DFT results

r²SCAN predicts that monoclinic Th₂BeSiC (P2₁/m, monoclinic) has an electron occupation of the 6d subshell per thorium atom of 2.6, an electron occupation of the 5f subshell per thorium atom of 0.5, a DOS-weighted average of E − E_F over occupied Th 5f states of -1.98 eV, an electron occupation of the 3p subshell per silicon atom of 2.9, a DOS-weighted average of E − E_F over occupied Si 3p states of -2.30 eV and an electron occupation of the 2p subshell per carbon atom of 3.1.
r2SCAN+rVV10 with HSE06 band edges predicts that O incorporated on the Se sublattice (O_Se) in monoclinic Hg₂P₂Se₆ (C2/c, monoclinic) (Wyckoff site 8f, x = 0.21, y = 0.11, z = 0.16, optimal growth conditions for forming this defect) has a formation energy E_f of the defect with charge +2 for a Fermi level at the top of the valence band of 0.71 eV, a formation energy E_f of the defect with charge 0 for a Fermi level at the top of the valence band of 0.70 eV, a formation energy E_f of the defect with charge -1 for a Fermi level at the top of the valence band of 2.67 eV and a formation energy E_f of the defect with charge -2 for a Fermi level at the top of the valence band of 4.17 eV.
HSE06 predicts that triclinic Rb₂IF₅ (P1̄, triclinic) has a calculated band gap E_g of 4.7 eV.
r²SCAN gives Ga5PAs3Sb (R3m) (remark: without LO-TO splitting) a top zone-centre optical mode of 360 cm-1.
r2SCAN + spin-orbit coupling predicts that holes in triclinic C₆H₄BaN₂O₅ (P1̄, triclinic) has a highest power factor normalised by the relaxation time at room temperature of 10 ×10¹⁰ W/(m K² s), a highest power factor normalised by the relaxation time at 600 K of 11 ×10¹⁰ W/(m K² s) and a highest power factor normalised by the relaxation time at 900 K of 11 ×10¹⁰ W/(m K² s).
r²SCAN gives triclinic AgRhF₆ (P1̄, triclinic) a local magnetic moment on Ag of 0.47 μ_B and a local magnetic moment on Rh of 0.69 μ_B.
r2SCAN+rVV10 with HSE06 band edges predicts that La on Sr's site in SrCa3Te4 (Cmmm) (in the growth that favours it most) has a formation energy E_f of the defect with charge +1 for a Fermi level at the top of the valence band of -1.75 eV and a formation energy E_f of the defect with charge 0 for a Fermi level at the top of the valence band of 0.51 eV.
PET-MAD-S 1.6 (machine-learned potential) predicts that In5CuSe6S2 (R3m) has a lowest q = 0 optical phonon frequency ν_opt (minus sign if imaginary) of 43.78 cm-1.
r²SCAN gives Mg6Ir2Cu (P-3m1) a calculated band gap E_g of 0.0 eV.
r2SCAN+D3(BJ) gives monoclinic C₁₀Br₈N₂ (P2₁/c, monoclinic) (pressure: 3 GPa) a maximum first-shell bond length around nitrogen of 1.174 Å and a volumetric change of -15.26 %.
r²SCAN predicts that monoclinic Cu₂In₂SiS₆ (Cc, monoclinic) has a r2SCAN band gap without spin-orbit coupling of 0.78 eV.
r²SCAN gives cubic Pu₂Zr₂O₇ (Fd3̄m, cubic) a distance between the nearest zirconium and oxygen atoms of 2.09 Å and a distance between the nearest plutonium and oxygen atoms of 2.31 Å.